With r²SCAN, we obtain for Cr$_3$Al$_2$CuSe$_8$ (space group R3m) a principal EFG component V$_{zz}$ at the Cu site of -0.074 ×10²¹ V/m², an EFG asymmetry parameter η at the Cu site of 0.00, a magnitude of e²qQ/h at the Cu site of 0.396 MHz, a highest pure quadrupole resonance frequency of copper of 0.198 MHz, a principal EFG component V$_{zz}$ at the Cr site of -0.63 ×10²¹ V/m² and an EFG asymmetry parameter η at the Cr site of 0.98.
Calculations on a neutral O vacancy in Mn$_2$Nd$_2$BaO$_7$ (space group I4/mmm) (site 2b at 0 0 0.5, O-rich) with r2SCAN+U yield an energy of formation with atoms fixed at their unrelaxed positions of 4.50 eV and a change in net magnetisation with 4f moments omitted of 2 μB.
Calculations on Nb$_5$P$_4$ (space group I4/m) with r²SCAN yield a Drude plasma frequency of 2.32 eV, an rms band velocity at the Fermi level of 3.16 ×10⁵ m/s, a ρ·λ of 30.9 ×10⁻¹⁶ Ω m², a lowest Drude plasma frequency of 1.93 eV, a Drude plasma energy (maximum over directions) of 2.94 eV and a ρλ product along the best axis of 20.2 ×10⁻¹⁶ Ω m².
With HSE06 with spin–orbit coupling, we obtain for p-type carriers in Cu$_3$PSe$_2$S$_2$ (space group Pmn2$_1$) a (S²σ/τ)_max at T = 300 K of 8.2 ×10¹⁰ W/(m K² s), a (S²σ/τ)_max at T = 600 K of 26 ×10¹⁰ W/(m K² s) and a (S²σ/τ)_max at T = 900 K of 45 ×10¹⁰ W/(m K² s).
With r²SCAN, we obtain for perovskite-type Rh$_3$LaB a magnetic ordering temperature in the mean-field approximation of 137 K, a Curie-Weiss temperature θ$_{CW}$ of 137 K and a bandwidth of the spin-wave dispersion of 493 meV.
With r2SCAN shifted to the HSE06 gap, we obtain for SnScCuS$_3$ (space group P2$_1$/m) a refractive index (589 nm, nearly ⊥ bc plane) of 3.27, a n$_b$(589 nm) of 3.49 and a n(589 nm) at 7° from c of 3.80.
With r2SCAN+rVV10 with HSE06 band edges, we obtain for a Te vacancy in Ba$_6$Te$_3$SeS$_2$ (space group C2/m) (site 2a at 0 0 0) (remark: further charges may be stable) a transition level ε(2+/+) measured from the VBM of 1.35 eV and a transition level ε(2+/+) measured down from the CBM of 1.00 eV.
With r2SCAN with HSE06 band edges, we obtain for antisite Ga on the Pr sublattice in cuspidine-type Ga$_2$Pr$_4$O$_9$ (site 4e at 0.17 0.62 0.57) (remark: 4f levels left out) a transition level ε(3+/2+) measured from the VBM of 0.78 eV, a transition level ε(3+/2+) measured down from the CBM of 4.38 eV, a transition level ε(2+/0) measured from the VBM of 1.10 eV, a transition level ε(2+/0) measured down from the CBM of 4.05 eV, a transition level ε(0/2-) measured from the VBM of 4.20 eV and a transition level ε(0/2-) measured down from the CBM of 0.96 eV.
With Stillinger-Weber (force field), we obtain for Zn$_4$CdSe$_4$Te (space group R3m) (+1.6% biaxial strain in the (11-20) plane, other dimensions held) a strain-induced change in total energy of 5.856 meV/atom and an average in-plane normal stress (+ tensile, − compressive) of 2.316 GPa.
Calculations on electron carriers in HfBa$_3$F$_{10}$ (space group Cmcm) with r2SCAN with spin–orbit coupling (remark: The electrons are so heavy that they may hop rather than move in bands, which the calculation assumes) yield a (S²σ/τ)_max at T = 300 K of 4.2 ×10¹⁰ W/(m K² s), a (S²σ/τ)_max at T = 600 K of 4.0 ×10¹⁰ W/(m K² s) and a (S²σ/τ)_max at T = 900 K of 3.2 ×10¹⁰ W/(m K² s).
Calculations on CdMgTe$_2$ (space group P$\bar{4}$m2) (-1.2% biaxial strain in the (001) plane) with r²SCAN yield a strain perpendicular to the (001) plane of 1.616 %.
Calculations on AlZnNO (space group Pmc2$_1$) with r²SCAN yield an a-axis lattice constant of 3.146 Å, a b-axis length of 5.519 Å, a unit-cell parameter c of 5.089 Å, a mass per unit volume of 4.599 g cm⁻³ and an average distance from each atom to its closest neighbor of 1.864 Å.
Calculations on IrSiP (space group Pmn21) with PET-OMAD-S (machine-learned potential) yield an elastic-constant Debye temperature T$_D$ of 483.8 K.
Calculations on Sr$_6$AsP$_2$At$_3$ (space group C2/m) (-1% uniaxial strain along [100]) with GGA-PBEsol yield a strain-induced change in total energy of 0.557 meV/atom and a uniaxial stress (tension positive) of -0.480 GPa.
Calculations on SnTa$_2$O$_6$ (space group C2/c) (-2% uniaxial strain along [010]) with HSE yield an a-axis lattice constant of 17.39 Å, a b-axis length of 4.769 Å, a unit-cell parameter c of 5.611 Å, a mass per unit volume of 8.239 g cm⁻³, an average distance from each atom to its closest neighbor of 1.928 Å and a shortest Ta–neighbor distance in the first coordination shell of 1.866 Å.
Calculations on copper(II) oxide (CuO) (space group P3$_2$21) (temperature: 300) with HSE yield a HSE06 four-phonon scattering fraction for heat-carrying modes at 300 K of 5 % and a MFP below which phonons contribute 50% of κ$_{lat}$ at 300 K (HSE06, BTE) of 34.6 nm.
Calculations on Ba2B10O17 (space group P-1) with B3LYP (remark: it relaxed far from the starting structure) yield a calculated minimum direct energy gap of 7.69 eV.
Calculations on Fe$_3$CuCs$_2$F$_{12}$ (space group P$\bar{1}$) with r2SCAN+U yield a convex hull distance ΔE$_{hull}$ of 0.0 meV/atom and a mass per unit volume of 4.21 g cm⁻³.
Calculations on Hf3SnO8 (space group P1) with r2SCAN, Reuss's bound at 300 K yield a r2SCAN-calculated K$_{Reuss}$ at 300 K of 204.5 GPa.
Calculations on LaPt3P (space group I4mm) with r²SCAN yield a wavelength of the reflectance dip of 570 nm and a reflectance at the local minimum of the reflection spectrum of 35 %.
Calculations on C14H14ClNO2S (space group P-1) with r2SCAN+rVV10 yield a C 2p electron count per atom (filled states) of 2.9, a VBM-referenced center of mass of the occupied C 2p partial DOS of -4.51 eV, a H 1s electron count per atom (filled states) of 0.7, a VBM-referenced center of mass of the occupied H 1s partial DOS of -5.26 eV, an O 2p electron count per atom (filled states) of 4.8 and a VBM-referenced center of mass of the occupied O 2p partial DOS of -3.69 eV.
With HSE06 with spin–orbit coupling, we obtain for HfScCuSe$_4$ (space group Imma) an intrinsic Seebeck coefficient at 300 K with DOS scattering of -514 uV/K, an intrinsic Seebeck coefficient at 600 K with DOS scattering of -301 uV/K and an intrinsic Seebeck coefficient at 900 K with DOS scattering of -213 uV/K.
Calculations on FeSi-type ZrSb with r²SCAN yield an average Bader volume of Zr of 16.8 Å3 and an average Bader volume of Sb of 28.9 Å3.
Calculations on antisite Sb on the Na sublattice in monoclinic sodium antimony disulfide (in the growth that favours it most) with r2SCAN with HSE06 band edges (remark: further charges may be stable) yield a defect formation energy E^f for a mid-gap Fermi level of 0.95 eV.